Computed values

With r²SCAN, we obtain for DyPt₂Si (Pnma, No. 62) a superconducting temperature at other mu star without 4f moments (0.10) of 1.1 K and a superconducting temperature at other mu star without 4f moments (0.16) of 0.32 K.